Computed values

- orthorhombic InGa2BP3Sb (Amm2): AM05 volume of the unit cell (16 atoms) 333.0 Å³, volume per atom 20.81 Å³
- orthorhombic Ga3BP3Sb (Amm2): r²SCAN unit cell volume (Z = 2) 315.8 Å³
- monoclinic CaSi2O5: rev-vdW-DF2 unit cell volume 325.1 Å³, number of formula units Z 4
- Pd6B (C2/c): r²SCAN unit cell volume 392.6 Å³, number of formula units Z 4
- tetragonal AuPN2 (I-42d): BLYP unit-cell volume (16 atoms) 193.3 Å³, volume per atom 12.08 Å³
- triclinic LaTeO3F (P-1): r²SCAN unit cell volume 234.2 Å³, number of atoms in the cell 12, volume per atom 19.52 Å³
- tetragonal Zr4Ti4CuAg3 (I4mm): r²SCAN cell volume (Z = 2) 448.6 Å³
- hexagonal Sc6MoSb2 (P-62m): r²SCAN cell volume 205.3 Å³, number of formula units Z 1
- zinc-blende HgSe (F-43m): r²SCAN unit cell volume (Z = 4) 237.6 Å³, volume per atom 29.69 Å³
- PtCuAu2 (R3m): r²SCAN unit cell volume (hexagonal axes, Z = 3) 187.0 Å³
- tetragonal Hf4PdAu (P4/mmm): r²SCAN cell volume 118.7 Å³, number of atoms in the cell 6
- tetragonal LaLuNb2S8 (I-4): GGA-PBEsol volume of the conventional unit cell 542.4 Å³, number of formula units Z 2
- orthorhombic Hf3Zr2TiSn2 (Fmmm): HSE cell volume (32 atoms) 682.0 Å³
- tetragonal Nb2SiC (P4/mmm): r²SCAN volume of the unit cell (4 atoms) 56.46 Å³
- triclinic Ba2Zn2Se3S (P1): GGA-PBEsol unit cell volume 534.0 Å³, number of formula units Z 2, volume per atom 33.38 Å³
- rhombohedral Al6GaP3As4 (R3m): SevenNet-l3i5 (machine-learned potential) unit-cell volume (hexagonal axes) 934.9 Å³, number of atoms in the cell 42
- cubic Tl4BiPa3O12 (Im-3m): r²SCAN cell volume 652.8 Å³, number of formula units Z 2
- tetragonal Li2RhH4 (I4/mmm): r²SCAN cell volume V (14 atoms) 117.0 Å³, volume per atom 8.360 Å³
- α-B: r²SCAN conventional cell volume (hexagonal axes, 36 atoms) 259.1 Å³
- fcc Ir (Fm-3m): GGA-PBE cell volume V 58.05 Å³, number of atoms in the cell 4
- LaPt4In (F-43m): r²SCAN+rVV10 volume of the unit cell (24 atoms) 450.2 Å³, volume per atom 18.76 Å³
- hexagonal K2ThF6 (P-62m): r²SCAN unit-cell volume (9 atoms) 142.4 Å³
- trigonal ScBiO3 (P-3m1): r²SCAN volume of the unit cell (Z = 2) 132.7 Å³
- Tl3AsSe3 (R3m): MS2 unit cell volume (hexagonal axes, Z = 3) 603.7 Å³